DFT results

Q: What does r2SCAN+rVV10 give for NaOsCl6 (P42/m)?
A: The Neel temperature is 33 K, the mean field temperature is 78 K, the Curie Weiss temperature is -81 K, the magnon bandwidth is 14 meV and the fastest magnon speed is 8.9 km/s.

Task: estimate the r2SCAN+U result for double perovskite Ba₂NiWO₆.
Answer: Neel temperature 32 K, mean field temperature 44 K, Curie Weiss temperature -46 K and magnon bandwidth 12 meV